crystal & theory & result \\
\hline
VRh3 (111)/ruthenium diarsenide (010) & r²SCAN+rVV10 & smallest cross-interface atomic separation 2.27 angstrom; interface dipole 0.238 eV \\
Nb2Se (001)/zirconium(IV) nitride (101) & r²SCAN+rVV10 & smallest cross-interface atomic separation 2.01 angstrom; interface dipole 0.32 eV \\
β-W (100)/barium hydride (100) & r²SCAN+rVV10 & smallest cross-interface atomic separation 1.83 angstrom; interface dipole 1.89 eV \\
erbium (0001)/RuAl2 (001) & r²SCAN+rVV10 & smallest cross-interface atomic separation 2.75 angstrom; interface dipole -1.15 eV \\
hexagonal niobium nitride (10-10)/4H silicon carbide (10-10) & r²SCAN+rVV10 & smallest cross-interface atomic separation 1.54 angstrom; interface dipole 1.17 eV \\
P63/mmc Mg(10-10) on Pnma Sr2Si(100) & r²SCAN+rVV10 & smallest cross-interface atomic separation 3.01 angstrom; interface dipole 1.88 eV \\
Fm-3m ThN(110) on P21/c SrNb2O6(101) & r²SCAN+rVV10 & smallest cross-interface atomic separation 2.02 angstrom; interface dipole -1.14 eV \\
indium oxide (100)/zinc thioaluminate (100) & r²SCAN+rVV10 & smallest cross-interface atomic separation 1.80 angstrom \\